GGA-PBEsol run on orthorhombic Cs2PbSb2 (Ibam) finished: ΔE_f = -0.28 eV per atom
r2SCAN with HSE06 band edges run on monoclinic ErMoO4F (P2_1/c), magnesium at the erbium position (Mg_Er) (remark: further charges may be stable) finished: ZPL of the conduction-band-to-defect transition (initial charge state 0) = 3.75 eV, relaxation energy for electron capture in charge state 0 = 2.02 eV, average phonon energy ⟨ħω⟩ for electron trapping at a defect of charge 0 = 52 meV, lower bound on the Huang–Rhys factor S for electron capture in charge state 0 = 39.2, classical barrier for nonradiative electron capture in the 0 charge state = 0.37 eV, free-to-bound emission peak (radiative electron capture, initial q = 0) = 1.73 eV
r2SCAN+rVV10 run on orthorhombic Si2Te (Cmcm), at 600 K finished: third-order force as a percentage of the second-order force for classical thermal displacements = 23, percentage contribution of four-phonon processes to the scattering of heat-carrying phonons = 18, percentage contribution of tunneling to thermal conductivity = 1
r²SCAN run on tetragonal Sr2Pt4AlSi3 (P-4m2) finished: electronic density of states at the Fermi level N(E_F) = 0.51 per eV per atom
a dielectric-dependent hybrid with spin–orbit coupling run on β-Al0.5In0.5GaO3–β-(Al0.125Ga0.875)2O3 heterointerface on β-In0.25Ga1.75O3(010) (remark: this method failed a lab check: barrier for holes) finished: ΔE_v (β-Al0.5In0.5GaO3 relative to β-(Al0.125Ga0.875)2O3) = 0.118 eV
r2SCAN+rVV10 run on CuZnMnSnSe4 (I-4), at 300 K finished: third-order force as a percentage of the second-order force for classical thermal displacements = 24, percentage contribution of four-phonon processes to the scattering of heat-carrying phonons = 13, percentage contribution of tunneling to thermal conductivity = 12
HSE06 run on monoclinic Pd3Bi2As2 (P2_1/c) finished: calculated E_g^SOC = 0.00 eV
r2SCAN+rVV10 run on monoclinic FrMnSe2 (C2/c) finished: net magnetic moment μ = 0.00 Bohr magnetons per atom
r2SCAN+rVV10 run on Cs2NaYCl6 (Fm-3m), (100) surface, ending in half a plane of Cs2Cl2 over NaYCl4, from the bulk band edges finished: surface ionization potential (IP) = 6.47 eV
r2SCAN+rVV10 run on a-Hf0.52Sc0.48O1.091N0.446 (remark: a learned potential made the glass) finished: mean Born charge of Hf = 4.83 e, mean Born charge of N = -3.20 e, mean Born charge of O = -2.63 e, mean Born charge of Sc = 3.76 e
HSE06 run on FeCo2InN (P4/mmm) finished: calculated E_g = 0.00 eV
HSE06 run on triclinic CsPb2NiCl8 (P-1) finished: maximum absolute local magnetic moment on Ni (atomic-sphere integration) = 1.22 μB, maximum absolute local magnetic moment on Cl (atomic-sphere integration) = 0.10 μB
r²SCAN run on α-Zr5Si4 finished: bulk modulus B_0 = 140 GPa
SevenNet-l3i5 (machine-learned potential) run on trigonal Sn2GeC9 (P3m1) finished: C11 = 512.6 GPa, C12 = 194.8 GPa, C13 = 9.91 GPa, C33 = 67.88 GPa, C44 = -8.66 GPa
r2SCAN with HSE06 band edges run on hexagonal CaCuAs (P6_3/mmc), oxygen at the arsenic position (O_As) (remark: further charges may be stable) finished: (-1/+1) CTL above the VBM = 0.10 eV, (-1/+1) CTL below the CBM = 0.42 eV
r2SCAN+rVV10 run on Ba2CaWO6(112) (I4/m) on top of BaSnO3(110) (Pm-3m), lattice match 3 finished: interface separation energy = 2.98 J m-2, minimum atom–atom distance between film and substrate = 1.99 Å, interfacial dipole energy = -0.709 eV
r²SCAN run on NbRh/GaP(100) finished: specific interfacial energy = 0.49 J m-2
GGA-PBEsol run on rhombohedral Li4SrAs2 (R-3m) finished: direction-averaged hole mass m_h (harmonic mean) = 0.339 mₑ
r2SCAN+rVV10 run on SrAuScTe3 (Pnma) finished: mean atomic volume = 28.6 Å3/atom
AMSET without the carriers' screening of phonons (r2SCAN's bands fitted to HSE06's, with spin-orbit coupling) run on tetragonal Zn2SnSiAs4 (I-4) finished: relative contribution of polar optical phonons to electron scattering in the pure crystal at room temperature = 93 %, best-to-worst-axis S²σ ratio at room temperature from AMSET, at the electron concentration that maximizes the best-axis S²σ = 1.4, AMSET-calculated best-axis power factor (PF) at room temperature, maximized over electron concentration = 10.8 μW/(cm K²), AMSET n-type conductivity at room temperature for n = 10¹⁹ cm⁻³ = 1415 S/cm, electron mobility at n = 10¹⁹ cm⁻³ and 300 K (AMSET) = 883 cm2/V·s
r2SCAN with spin–orbit coupling run on Hg4Te3Se (Pmn21) (remark: The undoped crystal's own electrons and holes change the coefficient by 10 μV/K or more up to 10¹⁹ per cm³ at 300 K, up to 10²⁰ at 600 K and up to 10²⁰ at 900 K, and the second set's often at heavier doping and lower temperature too. Those values, of which some even have their sign reversed, hang on the gap, and on giving electrons and holes the same relaxation time. r2SCAN usually makes a gap too narrow. HSE06 gives these bands no gap) finished: Seebeck coefficient along a at zero doping and T = 300 K = -66 μV K⁻¹, Seebeck coefficient along a at zero doping and T = 600 K = -62 μV K⁻¹, Seebeck coefficient along a at zero doping and T = 900 K = -59 μV K⁻¹, intrinsic b-axis thermopower at room temperature = -73 μV K⁻¹, intrinsic b-axis thermopower at 600 K = -67 μV K⁻¹, intrinsic b-axis thermopower at 900 K = -62 μV K⁻¹
r²SCAN run on rhombohedral Tl2NpW3O12 (R-3m) finished: magnetic polarization J = 0.12 T
r2SCAN+rVV10 run on orthorhombic Ba2GeN (Pnma) finished: shear modulus G = 22 GPa, Young's modulus = 55 GPa
r2SCAN with spin–orbit coupling run on monoclinic IrAsS4 (C2/m) (remark: The undoped crystal's own electrons and holes change the coefficient by 10 μV/K or more up to 10¹⁹ per cm³ at 600 K and up to 10²⁰ at 900 K, and the second set's often at heavier doping and lower temperature too. Those values, of which some even have their sign reversed, hang on the gap, and on giving electrons and holes the same relaxation time. r2SCAN usually makes a gap too narrow. HSE06 gives these bands a gap of 0.91 eV) finished: Seebeck coefficient α without doping (third most conductive axis, T = 600 K) = 21 μV K⁻¹, Seebeck coefficient α without doping (third most conductive axis, T = 900 K) = 29 μV K⁻¹